Computed values

Pt4Se3S in Pm-3m | r2SCAN | cell volume V 140.4 Å³ | number of formula units Z 1 | volume per atom 17.55 Å³
Mn₅NdO₁₅Sr₄ in #12 | PBE+U | cell volume 581.5 Å³ | number of atoms in the cell 50
Fe₂SSe in #26 | MACE-MPA-0 (machine-learned potential) | unit cell volume 109.5 Å³ | number of formula units Z 2
cubic Laves phase W₂Zr | PBEsol | volume of the unit cell (Z = 8) 436.0 Å³
CoS2 in Pa-3 | r2SCAN+D3 | cell volume V (Z = 4) 165.8 Å³ | volume per atom 13.82 Å³
ScTaO₄ (scandium orthotantalate) in #115 | PBEsol | unit-cell volume (6 atoms) 62.54 Å³ | volume per atom 10.42 Å³
orthorhombic zinc germanium dinitride | PET-MAD-S 1.6+D3(BJ) (machine-learned potential) | cell volume (Z = 4) 179.7 Å³
TaNb3PN3 in Cm | HSE06 | volume of the unit cell (Z = 2) 190.6 Å³
Ti2Nb2Te in P4/nmm | r2SCAN+rVV10 | unit cell volume (10 atoms) 197.4 Å³
Fe₆GaGe in #123 | r2SCAN | conventional cell volume 96.88 Å³ | number of formula units Z 1
Ag₂SeTe₂ in #12 | r2SCAN | volume of the conventional unit cell 263.5 Å³ | number of formula units Z 2 | volume per atom 26.35 Å³
Cl₆LuRb₃ in #14 | r2SCAN+rVV10 | cell volume 648.2 Å³ | number of atoms in the cell 20 | volume per atom 32.41 Å³
Li3Ru in P63/mmc | r2SCAN (remark: doubtful) | cell volume (8 atoms) 111.4 Å³ | volume per atom 13.92 Å³
Sr7Mg in P-6m2 | r2SCAN | cell volume V 411.5 Å³ | number of atoms in the cell 8
CuH₆LaSr in #8 | r2SCANh | volume of the conventional unit cell (Z = 2) 197.1 Å³
CSe₂TaV in #156 | r2SCAN+D3(BJ) | unit cell volume (Z = 1) 79.80 Å³
CaRu2Si2 in I4/mmm | r2SCAN | unit cell volume 168.4 Å³ | number of formula units Z 2
AlInLi₂S₄ in #121 | r2SCAN50 | unit-cell volume 329.0 Å³ | number of atoms in the cell 16
PoO₂ (polonium(IV) oxide) in #225 | SOGGA | unit-cell volume (Z = 4) 160.1 Å³
Ge₂Si₂TaTi in #12 | PBEsol | unit cell volume 180.3 Å³ | number of atoms in the cell 12
CdZnS2 in Ima2 | PBE | volume of the unit cell 736.7 Å³ | number of formula units Z 8 | volume per atom 23.02 Å³
Cu₃Mo₂O₁₂W₂Y in #12 | HSE06 | volume of the conventional unit cell 441.8 Å³ | number of atoms in the cell 40 | volume per atom 11.05 Å³
L11 PdPt | PBEsol | volume of the unit cell (hexagonal axes) 88.34 Å³ | number of formula units Z 3 | volume per atom 14.72 Å³
Cu₂F₆Ga₂S in #227 | r2SCAN | unit cell volume (88 atoms) 1096 Å³ | volume per atom 12.46 Å³